DFT results

Calculations on CoMnSe₂ (No. 33) with DFT (r2SCAN) yield a net magnetization of 0.5 μB/atom.